Crystal; Symmetry; Case; Method; Result
Ba4LaRu3O12; Cm; -; r2SCAN; magnetization M 0.00 μB per atom
PuSbSe; P4/nmm; -; r2SCAN+rVV10; "distance between nearest antimony atoms 2.95 angstrom; shortest Pu–Se bond length 2.98 angstrom"
La₂GaSn₂Ge (lanthanum gallium tin germanide); P6̄m2; -; r2SCAN; "D(E) averaged from about 0.2 eV below to about 0.2 eV above E_F 0.534 states/eV per atom; intraband plasma frequency ω_p (isotropic average) 3.832 eV; ab-plane unscreened plasma frequency 4.065 eV; ω_p ∥ c 3.317 eV; ρ_0λ averaged over transport directions 18.76 10⁻¹⁶ Ω m²; resistivity–mean free path product in the basal plane 17.27 10⁻¹⁶ Ω m²"
cubic MgO₂; -; Cl atom occupying an O lattice site (ClO), in equilibrium with the host's decomposition products; r2SCAN with HSE06 band edges; "formation energy at the VBM for charge state +1 1.59 eV; formation energy at the VBM for charge state 0 3.62 eV; formation energy at the VBM for charge state -1 7.01 eV"